At the HSE06 with 35% exact exchange level, Cd<sub>3</sub>Mn<sub>2</sub>O<sub>5</sub> in C2/m (share: 35) shows an energy gap E<sub>g</sub> from HSE06 with a mixing parameter of 35% of 1.68 eV.